Calculated properties

PBEsol+U predicts that CuCdHgAs2O8 (P1) (remark: another spin order may be lower) has a total spin moment of 1.00 μB per formula unit.

r2SCAN+rVV10 predicts that NaHg3O3Cl (R-3) has a total spin moment of 0.00 μB per formula unit.

r²SCAN gives ScFe2Si2 (Pbcm) a total spin moment of 0.00 μB per formula unit.

r²SCAN gives CaFe2O2Se2 (P21/c) a total spin moment of 0.00 μB per formula unit.

PBEsol gives Pt7Co (Fm-3m) (remark: doubtful) a total spin moment of 3.78 μB per formula unit.

r2SCAN+rVV10 gives Cd2Si2SbAs3 (P2221) a total spin moment of 0.00 μB per formula unit.

r²SCAN gives MnRuCo2Pt2Ni2 (P4/mmm) (remark: another spin order may be lower) a total spin moment of 10.69 μB per formula unit.

r²SCAN gives UNpCo2 (P213) a total spin moment of 0.00 μB per formula unit.

r²SCAN predicts that Sm6Os5Be7 (P63/mcm) (remark: 4f moments left out) has a total spin moment of 0.00 μB per formula unit.

r²SCAN predicts that CaY2HfSe6 (P21/c) has a total spin moment of 0.00 μB per formula unit.

rev-vdW-DF2 gives ZrAgBi (P4/nmm) a total spin moment of 0.00 μB per formula unit.

r2SCAN0 gives ScFeO3 (P4mm) a total spin moment of 0.00 μB per formula unit.

r²SCAN gives Mn4GeAs3 (Pmm2) a total spin moment of 13.96 μB per formula unit.

r²SCAN predicts that MnAlSi (I4mm) has a total spin moment of 0.00 μB per formula unit.

r²SCAN gives MgPd5 (R32) a total spin moment of 0.00 μB per formula unit.

revTPSS predicts that TiCo4Ir (F-43m) (remark: doubtful) has a total spin moment of 6.25 μB per formula unit.